First-principles data

compound & symmetry & functional & remark & result \\
\hline
orthorhombic Ni1 Ru3 Ti4 & No. 47 & DFT (r2SCAN) & - & elastic constant (C11) 381 GPa; elastic constant (C12) 135 GPa; elastic constant (C13) 130 GPa; elastic constant (C22) 336 GPa; elastic constant (C23) 154 GPa; elastic constant (C33) 338 GPa \\
tetragonal Ge1 Pd1 Sn2 Sr1 & No. 107 & DFT (r2SCAN) & - & elastic constant (C11) 97.5 GPa; elastic constant (C12) 49.1 GPa; elastic constant (C13) 54.5 GPa; elastic constant (C33) 106 GPa; elastic constant (C44) 31.1 GPa; elastic constant (C66) 27.6 GPa \\
tetragonal Ga3 Mo1 Pt12 & No. 123 & DFT (r2SCAN) & - & elastic constant (C11) 335 GPa; elastic constant (C12) 200 GPa; elastic constant (C13) 197 GPa; elastic constant (C33) 328 GPa; elastic constant (C44) 90.4 GPa; elastic constant (C66) 99.7 GPa \\
CaAg2(CO3)2 & P-3 & r2SCAN+rVV10 & elastically unstable & elastic constant (C11) 134 GPa; elastic constant (C12) 74.9 GPa; elastic constant (C13) 32.9 GPa; elastic constant (C33) 47.2 GPa; elastic constant (C44) -10.4 GPa; elastic constant (C14) -5.3 GPa \\
tetragonal Ca2 Cu3 Ge4 Ni1 & No. 115 & DFT (r2SCAN) & - & elastic constant (C11) 134 GPa; elastic constant (C12) 51.3 GPa; elastic constant (C13) 78.7 GPa; elastic constant (C33) 136 GPa; elastic constant (C44) 32.1 GPa; elastic constant (C66) 34.5 GPa \\
monoclinic Se5 Si1 Y6 & No. 12 & DFT (r2SCAN) & - & elastic constant (C46) 22.2 GPa \\
orthorhombic Al1 B4 H16 K1 & No. 70 & DFT (r2SCAN) & - & elastic constant (C11) 20.1 GPa; elastic constant (C12) 7.1 GPa; elastic constant (C13) 8.2 GPa; elastic constant (C22) 11.5 GPa; elastic constant (C23) 9.3 GPa; elastic constant (C33) 11.6 GPa \\
trigonal In1 Nb1 S1 Se1 & No. 156 & DFT (r2SCAN) & - & elastic constant (C11) 128 GPa; elastic constant (C12) 38.9 GPa; elastic constant (C44) 9.7 GPa \\
orthorhombic Fe6 V5 Zn1 & No. 71 & DFT (r2SCAN) & - & elastic constant (C11) 253 GPa; elastic constant (C12) 84.3 GPa; elastic constant (C13) 50.1 GPa; elastic constant (C22) 205 GPa; elastic constant (C23) 87.2 GPa; elastic constant (C33) 240 GPa \\
Sn5Se6 & C2/m & r2SCAN+rVV10 & - & elastic constant (C11) 73.4 GPa; elastic constant (C12) 28.0 GPa; elastic constant (C13) 36.1 GPa; elastic constant (C22) 73.5 GPa; elastic constant (C23) 35.1 GPa; elastic constant (C33) 64.8 GPa \\
orthorhombic Ca1 Mg3 O4 & No. 65 & DFT (r2SCAN) & - & elastic constant (C11) 310 GPa; elastic constant (C12) 85.6 GPa; elastic constant (C13) 57.3 GPa; elastic constant (C22) 272 GPa; elastic constant (C23) 90.8 GPa; elastic constant (C33) 293 GPa \\
Li8SiO6 & P63cm & DFT (r2SCAN) & - & elastic constant (C11) 162 GPa; elastic constant (C12) 42.9 GPa; elastic constant (C13) 48.8 GPa; elastic constant (C33) 156 GPa; elastic constant (C44) 68.9 GPa \\
Er-124 (Ba2ErCu4O8) & - & DFT (r2SCAN) & - & elastic constant (C44) 18.1 GPa; elastic constant (C55) 85.4 GPa; elastic constant (C66) 58.8 GPa \\
hannayite ((NH4)2Mg3(HPO4)4·8H2O) & - & r2SCAN+rVV10 & - & elastic constant (C24) -8.2 GPa; elastic constant (C25) -1.6 GPa; elastic constant (C26) -6.7 GPa; elastic constant (C34) 6.4 GPa; elastic constant (C35) -7.0 GPa; elastic constant (C36) -4.7 GPa \\
cubic zirconium diphosphate & No. 205 & DFT (r2SCAN) & - & elastic constant (C11) 238 GPa; elastic constant (C12) 86.0 GPa; elastic constant (C44) 39.1 GPa \\
hexagonal Ca1 Ga1 La1 & No. 194 & DFT (r2SCAN) & - & elastic constant (C11) 82.4 GPa; elastic constant (C12) 38.4 GPa; elastic constant (C13) 13.7 GPa; elastic constant (C33) 86.7 GPa; elastic constant (C44) 32.0 GPa \\
triclinic C24H22Cl2CoN6O2 & No. 2 & r2SCAN+rVV10 & - & elastic constant (C24) -1.7 GPa; elastic constant (C25) 2.1 GPa; elastic constant (C26) -0.3 GPa; elastic constant (C34) -8.9 GPa; elastic constant (C35) 0.2 GPa; elastic constant (C36) -4.6 GPa \\
tetragonal La1 Sn1 Zr1 & No. 139 & DFT (r2SCAN) & - & elastic constant (C11) 97.3 GPa; elastic constant (C12) 54.7 GPa; elastic constant (C13) 42.8 GPa; elastic constant (C33) 121 GPa; elastic constant (C44) 37.6 GPa; elastic constant (C66) 66.7 GPa \\
tetragonal Cu1 Hf4 Rh3 & No. 139 & DFT (r2SCAN) & - & elastic constant (C11) 239 GPa; elastic constant (C12) 124 GPa; elastic constant (C13) 139 GPa; elastic constant (C33) 174 GPa; elastic constant (C44) 55.2 GPa; elastic constant (C66) 35.1 GPa \\
monoclinic ordered BeSiAs0.5P1.5 & No. 5 & DFT (r2SCAN) & - & elastic constant (C44) 87.7 GPa; elastic constant (C55) 67.1 GPa; elastic constant (C66) 88.6 GPa; elastic constant (C15) -15.7 GPa; elastic constant (C25) 1.3 GPa; elastic constant (C35) 16.5 GPa \\
tetragonal Ag6 Ga1 Sb1 & No. 123 & DFT (r2SCAN) & - & elastic constant (C11) 116 GPa; elastic constant (C12) 81.3 GPa; elastic constant (C13) 81.0 GPa; elastic constant (C33) 112 GPa; elastic constant (C44) 26.1 GPa; elastic constant (C66) 33.3 GPa \\
triclinic Fe2 Nb1 O24 P6 V3 & No. 1 & r2SCAN+U & - & elastic constant (C45) -3.0 GPa; elastic constant (C46) 1.1 GPa; elastic constant (C56) -1.3 GPa \\
monoclinic Fe1 Ge2 Sc2 & No. 12 & DFT (r2SCAN) & - & elastic constant (C44) 61.1 GPa; elastic constant (C55) 62.4 GPa; elastic constant (C66) 75.1 GPa; elastic constant (C15) -1.4 GPa; elastic constant (C25) 2.7 GPa; elastic constant (C35) 8.3 GPa \\
Y5Bi4Te & I4/m & r2SCAN+rVV10 & - & elastic constant (C16) 19.4 GPa \\
orthorhombic Ag4 Ba3 Ge4 & No. 71 & DFT (r2SCAN) & - & elastic constant (C44) 23.9 GPa; elastic constant (C55) 27.9 GPa; elastic constant (C66) 23.0 GPa \\
triclinic Mo1 Ta2 Ti4 & No. 2 & DFT (r2SCAN) & - & elastic constant (C45) 3.6 GPa; elastic constant (C46) -5.0 GPa; elastic constant (C56) 8.8 GPa \\
orthorhombic Rh1 Sc2 Y1 & No. 62 & DFT (r2SCAN) & - & elastic constant (C44) 5.5 GPa; elastic constant (C55) 33.6 GPa; elastic constant (C66) 34.0 GPa \\
orthorhombic Cu1 Ga1 Pd1 Pt1 & No. 47 & DFT (r2SCAN) & - & elastic constant (C44) 93.5 GPa; elastic constant (C55) 90.8 GPa; elastic constant (C66) 85.8 GPa \\
orthorhombic Ga5 Mg2 Zn1 & No. 55 & DFT (r2SCAN) & - & elastic constant (C44) 15.2 GPa; elastic constant (C55) 15.2 GPa; elastic constant (C66) 26.4 GPa \\
orthorhombic In1 Mg2 Sc1 & No. 63 & DFT (r2SCAN) & - & elastic constant (C44) 37.0 GPa; elastic constant (C55) 18.6 GPa; elastic constant (C66) 25.2 GPa \\
tetragonal Al2 Ba1 Ge2 & No. 139 & DFT (r2SCAN) & - & elastic constant (C11) 95.9 GPa; elastic constant (C12) 36.0 GPa; elastic constant (C13) 38.2 GPa; elastic constant (C33) 57.6 GPa; elastic constant (C44) 22.4 GPa; elastic constant (C66) 33.3 GPa \\
trigonal Ca1 Se3 Sr2 & No. 164 & r2SCAN+rVV10 & - & elastic constant (C11) 89.2 GPa; elastic constant (C12) 24.7 GPa; elastic constant (C13) 32.4 GPa; elastic constant (C33) 82.6 GPa; elastic constant (C44) 40.9 GPa; elastic constant (C14) 11.1 GPa \\